First-principles data

[DFT-PBEsol] tetragonal ordered MgSe₀.₈Te₀.₂ [I4̄m2]: volume of the conventional unit cell (20 atoms) = 549.7 Å³
[PET-MAD-S 1.6+D3(BJ) (machine-learned potential)] monoclinic Cd₄S₃Te₃Zn₂ [C2]: cell volume V (Z = 2) = 655.0 Å³, volume per atom = 27.29 Å³
[BEEF-vdW] orthorhombic AgZn₂Zr [Amm2]: cell volume = 143.2 Å³, number of atoms in the cell = 8
[DFT-PBE] L12 Fe₃Ga [Pm3̄m]: unit-cell volume (4 atoms) = 48.87 Å³
[SevenNet-0 (machine-learned potential)] orthorhombic C₃Hf₂Ti [Immm]: cell volume = 142.3 Å³, number of atoms in the cell = 12, volume per atom = 11.86 Å³
[DFT-PBEsol] monoclinic As₈In₃V₃ [Pm]: volume of the unit cell (Z = 1) = 334.4 Å³
[DFT-r2SCAN] cubic BaHg₃ [Pm3̄m]: unit cell volume (4 atoms) = 125.0 Å³
[r2SCAN+U] monoclinic Br₆LiPuTl₂ [P2₁/c]: volume of the conventional unit cell (Z = 2) = 649.4 Å³
[DFT-HSE06] rhombohedral Cu₂Mg₄Pd [R3̄m]: cell volume V (hexagonal axes) = 370.5 Å³, number of formula units Z = 3, volume per atom = 17.64 Å³
[r2SCAN+rVV10] BiMnSn2Te5 [P21]: unit cell volume (18 atoms) = 570.8 Å³, volume per atom = 31.71 Å³
[r2SCAN+rVV10] triclinic CaP₃ [P1̄]: unit cell volume = 159.8 Å³, number of atoms in the cell = 8
[DFT-r2SCAN] hexagonal CaHO₁₃P₃Pb₄ [P6₃]: cell volume = 609.0 Å³, number of formula units Z = 2